## LiMg₃Sc₄Pt₄ (No. 2)
PBEsol results
unit cell volume (12 atoms): 214.5 Å³

## B19 TiPt (Pmma)
revPBE results
unit cell volume (Z = 2): 63.68 Å³
volume per atom: 15.92 Å³

## YMnFeSi2 (I-4m2)
HSE06 results
remark: doubtful
unit cell volume (10 atoms): 169.1 Å³

## Pt2S3 (C2/m)
r2SCAN+D4 results
unit cell volume (20 atoms): 376.8 Å³

## HfZr₃O₈ (No. 65)
PBEsol+U results
unit cell volume: 303.2 Å³
number of formula units Z: 2
volume per atom: 12.63 Å³

## Ba₂AuZn₆Ga (No. 12)
r2SCAN results
unit cell volume (20 atoms): 455.6 Å³
volume per atom: 22.78 Å³

## RbBeCrTe3 (Cmcm)
r2SCAN+rVV10 results
unit cell volume (24 atoms): 687.4 Å³

## rock-salt SnP
LDA results
unit cell volume: 163.8 Å³
number of formula units Z: 4

## BaCd2C3N6 (C2/m)
r2SCAN results
unit cell volume: 362.9 Å³
number of formula units Z: 2
volume per atom: 15.12 Å³

## Na₃Ir₄Pd₂B₆ (No. 21)
r2SCAN results
unit cell volume: 424.5 Å³
number of formula units Z: 2

## Cd₆TeS₄Se (No. 8)
PBEsol results
unit cell volume: 643.1 Å³
number of formula units Z: 2

## Rb₂H₂TeSe (No. 12)
r2SCAN+rVV10 results
unit cell volume: 649.2 Å³
number of formula units Z: 4

## V₂SiO₄ (No. 51)
r2SCAN+U results
unit cell volume: 147.7 Å³
number of formula units Z: 2
volume per atom: 10.55 Å³

## Sc₂S₅ (No. 5)
r2SCAN+rVV10 results
unit cell volume: 3279 Å³
number of formula units Z: 20

## PbSe (No. 166)
rVV10 results
unit cell volume (hexagonal axes, Z = 6): 390.0 Å³

## GaAlP₁₂N₂₂ (No. 6)
r2SCAN+rVV10 results
unit cell volume: 354.2 Å³
number of atoms in the cell: 36
volume per atom: 9.840 Å³

## BaSr₅Pd₄Cd₄ (No. 5)
PET-OMat-S (machine-learned potential) results
unit cell volume: 855.4 Å³
number of formula units Z: 2

## bcc Rb
AM05 results
unit cell volume: 182.8 Å³
number of atoms in the cell: 2

## Ti₂CoNi (No. 225)
r2SCAN results
unit cell volume: 214.4 Å³
number of atoms in the cell: 16

## CdZnSSe (No. 160)
HSE06 results
unit cell volume (hexagonal axes): 582.4 Å³
number of atoms in the cell: 24

## TaPtSe₄ (No. 10)
PBE+D3(BJ) results
unit cell volume: 130.4 Å³
number of atoms in the cell: 6

## V₂Ti₂O₇ (No. 227)
PBEsol results
unit cell volume: 861.1 Å³
number of formula units Z: 8
volume per atom: 9.785 Å³

## CaMg₆NiO₈ (No. 123)
r2SCAN+U results
unit cell volume: 158.7 Å³
number of atoms in the cell: 16

## V₂SnO₆ (No. 8)
HSE06 results
unit cell volume (Z = 2): 199.6 Å³